Computed values

formula	space group	method	result
Sr2Mn3As2O2	I-4m2, #119	HSE	volume 18 Å³/atom
La2BiNiO6	P21/c	r²SCAN+U	bulk modulus B0 142 GPa
Mn2TiS4	C2/m, #12	r²SCAN	Curie-Weiss temperature θCW -417 K
RbAuO	I4/mmm	r²SCAN	unsigned quadrupole coupling constant (QCC) of O 7.26 MHz; highest nuclear quadrupole resonance frequency of oxygen 2.14 MHz